Calculated properties

a learned potential, harmonic, on a structure that the potential relaxed and DFT didn't gives GdRuH3 (space group Pm-3m) (element: H) an ω_upper/ω_lower of the lowest phonon gap (MLIP, 1 if none) of 2.6, a zero-point energy from a machine-learned potential of 108.9 meV per atom, a S_vib (298 K, MLIP) of 94.5 J/(mol K), a centroid of the H partial VDOS from a machine-learned force field (MLFF) of 900 1/cm and a 1D u_rms (H, 298 K, ML potential) of 0.165 angstrom. r2SCAN+rVV10, harmonic, at constant volume predicts that marcasite-type OsTe₂ (element: Te) has a harmonic heat capacity C_V at 298 K (r2SCAN) of 70.8 J/(mol K). harmonic phonons (r2SCAN+U+rVV10, with PBE+U's Born charges) gives SrCrCl₄ (space group I4/mcm) a ratio of upper to lower edge of the lowest phonon band gap (r2SCAN+U, 1 if no gap) of 1.05, a r2SCAN+U ZPE of 29.8 meV per atom, a lattice vibrational entropy at 298 K from r²SCAN+U harmonic phonons of 216.6 J/(mol K) and a C_V at 298 K (harmonic, r²SCAN+U) of 141.0 J/(mol K). a learned potential, harmonic, on a structure that the potential relaxed and DFT didn't predicts that Cs₂CN₄ (space group Pnma) has an ω_upper/ω_lower of the lowest phonon gap (MLIP, 1 if none) of 3.39, a zero-point energy from a machine-learned potential of 74.3 meV per atom and a S_vib (298 K, MLIP) of 258.3 J/(mol K). In the lab, RbBr (Fm-3m) at ambient pressure shows a standard entropy of 109.96 J/(mol K) (298 K). In the lab, RbBr (fcc, Fm-3m) at ambient pressure shows a heat capacity of 52.8 J/(mol K) (298 K). DFT-PBE gives rock-salt RbBr (at 1.5 GPa) a heat capacity at constant pressure (300 K) of 50.84 J/(mol K) and an absolute entropy at 298.15 K of 104.08 J/(mol K). DFT-PBEsol gives C15 HfNi2 (space group Fd-3m) a lowest zone-center optical phonon frequency (negative if imaginary) of 88.20 1/cm, a mean coefficient of linear thermal expansion at room temperature of 12.48 10⁻⁶/K, a mode-averaged Grüneisen parameter at room temperature of 2.463, a heat capacity at constant pressure (300 K) of 73.68 J/(mol K) and an absolute entropy at 298.15 K of 107.40 J/(mol K). DFT-PBEsol gives purple plague (AuAl₂) (space group Fm-3m) a lowest zone-center optical phonon frequency (negative if imaginary) of 229.1 1/cm, a mean coefficient of linear thermal expansion at room temperature of 10.24 10⁻⁶/K, a mode-averaged Grüneisen parameter at room temperature of 1.665, a heat capacity at constant pressure (300 K) of 70.08 J/(mol K) and an absolute entropy at 298.15 K of 90.51 J/(mol K). DFT-PBEsol predicts that PdRh3 (space group Pm-3m) has a mean coefficient of linear thermal expansion at room temperature of 8.539 10⁻⁶/K, a mode-averaged Grüneisen parameter at room temperature of 2.322, a heat capacity at constant pressure (300 K) of 100.80 J/(mol K) and an absolute entropy at 298.15 K of 130.68 J/(mol K). PET-OMat, anharmonic (SCPH), at 300 K (on a structure that the potential relaxed and DFT didn't) predicts that Tl₂MnF₆ (space group F-43m) (temperature: 300) has a MLIP-based SCPH volume V at room temperature of 18.33 A^3/atom and a MLP-based SCPH phonon entropy S_ph at room temperature of 319.5 J/(mol K). PBEsol, harmonic gives KMgAlP₂ (space group I-4m2) (element: K) a top-to-bottom frequency ratio of the lowest-lying gap in the PBEsol phonon spectrum (1 when there is no gap) of 1, a harmonic ZPVE at the GGA-PBEsol level of 41.3 meV per atom, a vibrational contribution to the entropy at T = 298 K from DFT-PBEsol of 145.0 J/(mol K), an average K vibrational frequency (PBEsol) of 83 1/cm, a PBEsol ⟨F⟩ of K of 17 N/m and a K RMS thermal displacement per Cartesian direction at 0 K from PBEsol of 0.0742 angstrom. r2SCAN, quasi-harmonic to first order, at constant pressure predicts that LaRu₂P₂ (space group I4/mmm) has a C_P (r²SCAN, T = 300 K) of 114.5 J/(mol K). PET-OMAD-S (machine-learned potential) gives BaMg₂Sb₂ (space group P-3m1) a lowest zone-center optical phonon frequency (negative if imaginary) of 70.34 1/cm, a mean coefficient of linear thermal expansion at room temperature of 13.92 10⁻⁶/K, a basal-plane linear expansion coefficient α_⊥ at room temperature of 4.261 10⁻⁶/K, a linear thermal expansion coefficient parallel to the c axis at room temperature of 33.22 10⁻⁶/K, a mode-averaged Grüneisen parameter at room temperature of 1.236 and a heat capacity at constant pressure (300 K) of 121.40 J/(mol K). PBEsol, quasi-harmonic to first order, at constant pressure, with the electrons' part, if any gives HoIn₃ (space group Pm-3m) an isobaric heat capacity C_p at room temperature (PBEsol) of 102.0 J/(mol K). PET-OMAD, quasi-harmonic to first order, at constant pressure (on a structure that the potential relaxed and DFT didn't) predicts that Au₄Tl₃ (space group R-3m) has a C_p at room temperature (MLIP) of 181.3 J/(mol K). a learned potential, harmonic, on a structure that the potential relaxed and DFT didn't gives BaMg5Sb4 (space group I-4m2) (element: Ba) an ω_upper/ω_lower of the lowest phonon gap (MLIP, 1 if none) of 1.18, a zero-point energy from a machine-learned potential of 28.6 meV per atom, a S_vib (298 K, MLIP) of 377 J/(mol K), a centroid of the Ba partial VDOS from a machine-learned force field (MLFF) of 56 1/cm and a 1D u_rms (Ba, 298 K, ML potential) of 0.149 angstrom. Experimentally, Na3VO4 (phase not stated) has a heat capacity of 172.5 J/(mol K) (298 K). PBEsol, harmonic, at constant volume predicts that Na3VO4 (space group I-42m) has an isochoric heat capacity at T = 298 K from harmonic lattice dynamics (DFT-PBEsol) of 158.4 J/(mol K).